DFT results

compound, case, functional, remark, binding energy of the complex for Be(Ga)[1−] + V(Ga)[1+] ⇌ (Be(Ga)–V(Ga))[0] (positive if bound) [eV]
beta-Ga₂O₃, defect pair of a Ga vacancy and a Be atom occupying a Ga lattice site, DFT-r2SCAN, Be_Ga–v_Ga(0) can rearrange into a lower defect; Be_Ga–v_Ga can rearrange into a lower defect; v_Ga(+1) can rearrange into a lower defect; the host may rearrange around v_Ga(+1); v_Ga can rearrange into a lower defect, 0.06